We ran r²SCAN on orthorhombic scandium disilicide (Cmcm, No. 63) and found that its bulk modulus K is 94 GPa.
We ran r²SCAN with HSE06 band edges on a Sm dopant on a Ba site in trigonal Ba3P6O6N8 (P-3, No. 147) (site 1a at 0 0 0, in equilibrium with the phases into which the crystal would decompose) and found that its defect formation energy ΔH_D,q (q = 0, E_F = E_V) is 2.83 eV, its defect formation energy ΔH_D,q (q = -1, E_F = E_V) is 5.61 eV, its defect formation energy ΔH_D,q (q = -2, E_F = E_V) is 10.34 eV and its defect formation energy ΔH_D,q (q = -3, E_F = E_V) is 13.47 eV.